Computed values

* Ba3Mg2Au4Ga2 [P-3m1]: DFT-r2SCAN energy above hull 91 meV/atom, cohesive energy 3.23 eV/atom, states at Fermi level 0.60 per eV per atom, unenhanced Sommerfeld coefficient 15.6 mJ/(mol K²), density 7.43 g/cm³, formation energy with spin-orbit coupling -0.617 eV/atom
* Ni$_{10}$Si$_3$O$_{16}$ [R-3m, rhombohedral]: harmonic phonons (r²SCAN, with PBEsol+U's Born charges) ratio of the lowest phonon gap's upper edge to its lower (1 if there is no gap) by r2SCAN 1.02, zero-point energy by r2SCAN 75.3 meV per atom, vibrational entropy at 298 K by r2SCAN 452 J/(mol K), harmonic heat capacity at 298 K by r2SCAN 525 J/(mol K)